orthorhombic Ta5Mn [Cmmm, No. 65] by DFT-r2SCAN → Drude plasma energy ħΩ_p 4.99 eV, root-mean-square Fermi velocity 4.18 ×10⁵ m/s, λ × ρ0 8.73 ×10⁻¹⁶ Ω m², lowest plasma frequency ωp 3.73 eV, max. plasma freq. 6.14 eV, resistivity scaling figure of merit ρλ for the best axis 5.82 ×10⁻¹⁶ Ω m²
PrAgZnAs2 [P3m1] by DFT-r2SCAN → incompressibility 76 GPa
monoclinic neptunium pentafluoride [C2/c, No. 15] by r2SCAN+rVV10 → net magnetization 0.25 T
tetragonal ScHfNi2Sb2 [I-42d, No. 122] by DFT-r2SCAN → Im ε_inter at ħω = 0.5 eV 2.0, Im ε_inter at ħω = 0.75 eV 0.75, Im ε_inter at ħω = 1 eV 0.79, Im ε_inter at ħω = 1.25 eV 1.8, Im ε_inter at ħω = 1.5 eV 3.9, Im ε_inter at ħω = 2 eV 11
tetragonal RaEuCl4 [P4/mmm, No. 123] by r2SCAN+rVV10 → E_hull 42 meV per atom, cohesive energy (E_coh) 4.42 eV atom⁻¹, mass density 4.64 g/cm³, spin-orbit-corrected formation energy per atom -2.857 eV atom⁻¹
tetragonal PtPd3Au2(101) slab [P4/mmm, No. 123], 13.6-Å-thick slab by DFT-HSE06 → calculated E_gap 0.00 eV
β-gallium(III) oxide [C2/m, No. 12], tin-zirconium pair (SnGa–ZrGa) by DFT-r2SCAN → pair binding energy (energy cost of separating the pair) for Sn_Ga (q = +1) + Zr_Ga (q = +1) -> (Sn_Ga-Zr_Ga) (q = +2) -0.40 eV
cubic PbF2(111)/tetragonal K2PdCl4(100) interface by r2SCAN+rVV10 → work of separation W_sep 0.217 J/m2, shortest interfacial contact distance 2.77 Å, interface dipole potential step ΔV 1.09 eV
tetragonal BaPdAuSn2 [P4/nmm, No. 129] by DFT-r2SCAN → Sn 5s electron count per atom (filled states) 1.6, DOS-weighted average of E − EF over occupied Sn 5s states -7.27 eV, Sn 5p electron count per atom (filled states) 3.0, DOS-weighted average of E − EF over occupied Sn 5p states -2.57 eV
tetragonal Sr2ScO4 [I4/mmm, No. 139] by DFT-r2SCAN → minimum Sc–O interatomic distance 2.04 Å, minimum Sr–O interatomic distance 2.43 Å
monoclinic Mg2GaSbN4 [Pm, No. 6] by DFT-r2SCAN → calculated E_gap 0.99 eV
monoclinic KBiP2S6 [P21, No. 4] by r2SCAN with spin–orbit coupling → intrinsic Seebeck coefficient at 900 K -179 μV K⁻¹
α-manganese(II) telluride [P63/mmc, No. 194] by r2SCAN+rVV10 → rms vibrational amplitude of manganese in the c direction at 298 K 0.120 Å, Mn RMS displacement ⊥ c at 298 K 0.125 Å, rms vibrational amplitude of tellurium in the c direction at 298 K 0.103 Å, Te RMS displacement ⊥ c at 298 K 0.099 Å
tetragonal Ti8Si [I4/mmm, No. 139] by DFT-r2SCAN → plasma frequency anisotropy ωp,mid/ωp,max along the principal axes 0.94, solar absorption efficiency of a flat surface 39 %, T_vis (daylight, 200 nm thick film) 0.00 %, negative of the ratio of the real to the imaginary part of the permittivity at 555 nm 0.00, 555 nm reflectivity 51 %, reflectance contrast between polarisations at 555 nm 4 points
Mg3ZnGa2 [Cmmm] by DFT-r2SCAN → CIE 1976 lightness 88, redness (a*) -2, b* -4, colour coordinate C* (CIELAB) 5
hexagonal Ni2Nb9S6 [P-62m, No. 189] by DFT-r2SCAN → Drude plasma energy ħΩ_p 1.41 eV, root-mean-square Fermi velocity 1.82 ×10⁵ m/s, λ × ρ0 51.0 ×10⁻¹⁶ Ω m², lowest plasma frequency ωp 0.78 eV, max. plasma freq. 2.18 eV, resistivity scaling figure of merit ρλ for the best axis 23.3 ×10⁻¹⁶ Ω m²
triclinic CaGa2(SeO3)4 [P-1, No. 2] by DFT-r2SCAN → heat of formation -1.47 eV atom⁻¹
monoclinic ZnP2S6 [C2/c, No. 15], 600 K by DFT-r2SCAN → cutoff frequency for 50% of the phonon heat transport in 100 nm grains 43 cm⁻¹, cutoff frequency for 90% of the phonon heat transport in 100 nm grains 203 cm⁻¹
orthorhombic BaLaRh2In4 [Amm2, No. 38] by DFT-r2SCAN → shear modulus 26.2 GPa, Young's modulus (Y) 69.1 GPa, Poisson ratio 0.32, mass density 8.04 g/cm³, bulk modulus under hydrostatic loading 61.1 GPa, AU 1.8
tetragonal CaCo2As2 [I4/mmm, No. 139] by DFT-r2SCAN → spectral extent of optical hyperbolicity 0.00 eV, average interband dielectric loss factor ε″ over the 800–2500 nm band 19
CoNi3GeSi3 [Pm] by r2SCAN+rVV10 (remark: doubtful: it includes the strain energy of another functional's geometry) → heat of formation -0.43 eV atom⁻¹
PbCo2F8 [I-42m] by r2SCAN+U → separation of the two highest valence bands in the VBM spin channel 0.60 eV
orthorhombic SrAs [Pbca, No. 61] by r2SCAN+rVV10 → mean net atomic charge of Sr from Bader analysis 1.40 e, mean net atomic charge of As from Bader analysis -1.40 e
trigonal yttrium oxysulphide by DFT-r2SCAN → shear modulus 71 GPa, Young's modulus (Y) 179 GPa